monoclinic antimony trisulfide (Sb₂S₃) [#11]
functional: r2SCAN+rVV10
unit-cell volume (10 atoms): 250.1 Å³
volume per atom: 25.01 Å³

monoclinic Ba₂SrCaTe₄ [#10]
functional: PET-OMat-S (machine-learned potential)
unit-cell volume: 318.5 Å³
number of formula units Z: 1

Sn2SiGeS8 [Pmmm]
functional: MACE-MPA-0 (machine-learned potential)
unit-cell volume: 263.3 Å³
number of formula units Z: 1

tetragonal Ti₅In [#123]
functional: DFT-LDA
unit-cell volume: 100.1 Å³
number of formula units Z: 1

Ba2AuCuP2 [P-6m2]
functional: DFT (PBEsol)
unit-cell volume (Z = 1): 142.3 Å³

hexagonal Na₂ZrWS₄ [#187]
functional: DFT (PBE)
unit-cell volume: 151.9 Å³
number of formula units Z: 1

monoclinic KVTe₂ [#12]
functional: r2SCAN+rVV10
unit-cell volume (Z = 2): 232.2 Å³

orthorhombic Ag₃AlS₄ [#42]
functional: PET-OMat-S (machine-learned potential)
unit-cell volume (Z = 4): 717.1 Å³
volume per atom: 22.41 Å³

triclinic V₂Al₂Zn [#2]
functional: HISS
remark: doubtful: it relaxed to a cell whose proportions differ from the given one's by over 8%
unit-cell volume (Z = 1): 70.55 Å³

L10 FeNi [P4/mmm]
functional: PET-OMat-S (machine-learned potential)
unit-cell volume (Z = 1): 22.39 Å³

tetragonal CuGaSiTe₄ [#82]
functional: PBEsol+D3(BJ)
unit-cell volume: 386.6 Å³
number of atoms in the cell: 14

tetragonal NaCdSi [#129]
functional: DFT (r2SCAN)
unit-cell volume (6 atoms): 137.9 Å³

hexagonal Pd₆InSn [#187]
functional: DFT (PBEsol)
unit-cell volume (8 atoms): 125.3 Å³

PbHg2MgTe4 [R3m]
functional: hybrid DFT (HSE06)
unit-cell volume (hexagonal axes, Z = 3): 906.4 Å³

monoclinic Ba₂Zr₃O₈ [#12]
functional: MACE-MPA-0+D3(BJ) (machine-learned potential)
unit-cell volume (26 atoms): 439.5 Å³
volume per atom: 16.90 Å³

monoclinic Ag₂Ga₂TeSe₃ [#5]
functional: r2SCAN+rVV10
unit-cell volume (16 atoms): 413.0 Å³